{"compound": "TaCr2 in contact with Ge(100)", "method": "r2SCAN with HSE06 band edges", "remark": "this method failed its lab check", "n-type barrier height [eV]": 0.52, "p-type barrier height [eV]": 0.13}
{"compound": "NiSi2 in contact with Si(111), with Mg segregated at the interface", "method": "r2SCAN with HSE06 band edges", "remark": "this method failed its lab check", "n-type barrier height [eV]": 0.66, "p-type barrier height [eV]": 0.46}
{"compound": "ScIr2 in contact with Ge(110)", "method": "r2SCAN with HSE06 band edges", "remark": "this method failed its lab check", "n-type barrier height [eV]": 0.66, "p-type barrier height [eV]": -0.01}
{"compound": "CoSi2 in contact with InP(100)", "method": "r2SCAN with HSE06 band edges", "remark": "this method failed a lab check: a barrier's change between two contacts on one III–V crystal; this method failed a lab check: a barrier's change between two nitrides or other such compounds on Si or Ge", "n-type barrier height [eV]": 0.378, "p-type barrier height [eV]": 0.958}
{"compound": "bcc Nb(111) on top of orthorhombic KO(111)", "method": "r2SCAN+rVV10 with HSE06 band edges", "remark": "this method failed a lab check: a barrier's change between two metals on one substrate", "n-type barrier height [eV]": 2.62, "p-type barrier height [eV]": 1.62}
{"compound": "Sr(111) on GeO2(0001) (quartz structure)", "method": "r2SCAN+rVV10 with HSE06 band edges", "n-type barrier height [eV]": 0.16}
{"compound": "AuAl2(111)/1L h-BN junction", "method": "r2SCAN+rVV10 with HSE06 band edges", "n-type barrier height [eV]": 2.391, "p-type barrier height [eV]": 3.229}
{"compound": "tetragonal InBi(001) on top of rhombohedral NaTlO2(10-14)", "method": "r2SCAN+rVV10 with HSE06 band edges", "remark": "this method failed a lab check: a barrier's change between two metals on one substrate", "n-type barrier height [eV]": 0.03, "p-type barrier height [eV]": 1.79}
{"compound": "rhombohedral Pd20Te7(11-20) on top of thortveitite-type Lu2Si2O7(110)", "method": "r2SCAN+rVV10 with HSE06 band edges", "remark": "this method failed a lab check: a barrier's change between two metals on one substrate", "n-type barrier height [eV]": 3.04, "p-type barrier height [eV]": 3.68}
{"compound": "hcp Er(0001) on top of cubic GeTe(100)", "method": "r2SCAN+rVV10 with HSE06 band edges", "remark": "this method failed a lab check: a barrier's change between two metals on one substrate; 4f levels left out", "n-type barrier height [eV]": 0.25, "p-type barrier height [eV]": 0.03}
{"compound": "PdSi in contact with 6H-SiC(000-1)", "method": "r2SCAN with HSE06 band edges", "remark": "this method failed its lab check", "n-type barrier height [eV]": 1.48, "p-type barrier height [eV]": 1.43}
{"compound": "GaN–a-Hf0.8Y0.2O1.63N0.18 interface", "method": "r2SCAN with hybrid band edges", "remark": "a learned potential made the glass; this method failed a lab check: barrier for electrons", "ΔE_c (Hf0.8Y0.2O1.63N0.18 relative to GaN) [eV]": 1.57}
{"compound": "trigonal Co2AlSi2(11-20) on top of rock-salt MgO(100), fit 2", "method": "r2SCAN+rVV10 with HSE06 band edges", "remark": "this method failed a lab check: a barrier's change between two metals on one substrate", "n-type barrier height [eV]": 3.93, "p-type barrier height [eV]": 2.76}
{"compound": "Rh(111)–CaO(001) (rock salt type) interface", "method": "r2SCAN+rVV10 with HSE06 band edges", "n-type barrier height [eV]": 2.78}
{"compound": "tetragonal ZrS(001) on top of tetragonal AlGaAs2(001) [zincblende (100)]", "method": "r2SCAN+rVV10 with HSE06 band edges", "remark": "this method failed a lab check: a barrier's change between two metals on one substrate", "n-type barrier height [eV]": 1.35, "p-type barrier height [eV]": 0.40}
{"compound": "face-centered cubic Ag(110) on top of rhombohedral RhF3(10-14)", "method": "r2SCAN+rVV10 with HSE06 band edges", "remark": "this method failed a lab check: a barrier's change between two metals on one substrate", "n-type barrier height [eV]": 1.68, "p-type barrier height [eV]": 1.52}
{"compound": "monoclinic MoO2(10-1) on top of monoclinic Nb2O5(100)", "method": "r2SCAN+rVV10 with HSE06 band edges", "remark": "this method failed a lab check: a barrier's change between two metals on one substrate", "n-type barrier height [eV]": 1.07, "p-type barrier height [eV]": 3.04}
{"compound": "cubic RuAl(111) on top of trigonal Ge2As2Te5(0001)", "method": "r2SCAN+rVV10 with HSE06 band edges", "remark": "this method failed a lab check: a barrier's change between two metals on one substrate", "n-type barrier height [eV]": 0.13, "p-type barrier height [eV]": 0.33}
{"compound": "Os(0001)–Al2O3(100) (β-gallia structure) interface", "method": "r2SCAN+rVV10 with HSE06 band edges", "n-type barrier height [eV]": 2.52}
{"compound": "Al(111)–B2O3(01−11) (trigonal boria type) interface", "method": "r2SCAN+rVV10 with HSE06 band edges", "n-type barrier height [eV]": 2.75}
{"compound": "monoclinic TaAs2(100) on top of orthorhombic YF3(101)", "method": "r2SCAN+rVV10 with HSE06 band edges", "remark": "this method failed a lab check: a barrier's change between two metals on one substrate", "n-type barrier height [eV]": 4.06, "p-type barrier height [eV]": 6.25}
{"compound": "Pm-3m CoAl(110) on F-43m AlP(110)", "method": "r2SCAN+rVV10 with HSE06 band edges", "remark": "this method failed a lab check: a barrier's change between two metals on one substrate", "n-type barrier height [eV]": 0.26, "p-type barrier height [eV]": 2.00}
{"compound": "TiB in contact with SiGe(110)", "method": "r2SCAN with HSE06 band edges", "remark": "this method failed its lab check", "n-type barrier height [eV]": 0.64, "p-type barrier height [eV]": 0.39}
{"compound": "Fm-3m Yb(111) on P63/mmc BN(0001)", "method": "r2SCAN+rVV10 with HSE06 band edges", "remark": "this method failed a lab check: a barrier's change between two metals on one substrate", "n-type barrier height [eV]": 1.07, "p-type barrier height [eV]": 4.45}
{"compound": "Hf2Cu on InP(110)", "method": "r2SCAN with HSE06 band edges", "remark": "this method failed its lab check", "n-type barrier height [eV]": 0.22, "p-type barrier height [eV]": 1.12}
{"compound": "Cr3Ga on Ge(111)", "method": "r2SCAN with HSE06 band edges", "remark": "this method failed its lab check", "n-type barrier height [eV]": 0.63, "p-type barrier height [eV]": 0.02}
{"compound": "Pt(001)–LaOBr(001) (matlockite type) interface", "method": "r2SCAN+rVV10 with HSE06 band edges", "n-type barrier height [eV]": 2.00}
{"compound": "NiAl on CdZnTe2(001)", "method": "r2SCAN with HSE06 band edges", "remark": "this method failed a lab check: a barrier's change between two contacts on one III–V crystal; this method failed a lab check: a barrier's change between two nitrides or other such compounds on Si or Ge", "n-type barrier height [eV]": 0.68, "p-type barrier height [eV]": 0.79}
{"compound": "LaSi2 in contact with GaSb(110)", "method": "r2SCAN with HSE06 band edges", "remark": "this method failed a lab check: a barrier's change between two contacts on one III–V crystal; this method failed a lab check: a barrier's change between two nitrides or other such compounds on Si or Ge", "n-type barrier height [eV]": 0.32, "p-type barrier height [eV]": 0.22}
{"compound": "Os in contact with InGaP2(001)", "method": "r2SCAN with HSE06 band edges", "remark": "this method failed a lab check: a barrier's change between two contacts on one III–V crystal; this method failed a lab check: a barrier's change between two nitrides or other such compounds on Si or Ge", "n-type barrier height [eV]": 0.786, "p-type barrier height [eV]": 0.948}
{"compound": "CsCl-type LiTl(110) on top of rhombohedral GeTe(11-20)", "method": "r2SCAN+rVV10 with HSE06 band edges", "remark": "this method failed a lab check: a barrier's change between two metals on one substrate", "n-type barrier height [eV]": 0.45}
{"compound": "Pt on 3C-SiC(110)", "experiment": "Pt on SiC (3C): Schottky barrier for electrons = 1.35 eV (n-type, after sintering up to 800 C, interface reacted to silicide and carbide)", "method": "r2SCAN with HSE06 band edges", "remark": "this method failed its lab check", "n-type barrier height [eV]": 0.62, "p-type barrier height [eV]": 1.60}